DFT results

NbGaAl₄ intermetallic (P6₃22, No. 182), spin-orbit: if heavy by linear response in r²SCAN → electron-phonon coupling λ 1.36
Th₂AsTe (R3̄m, No. 166) by linear response in PBEsol → electron-phonon coupling λ 0.32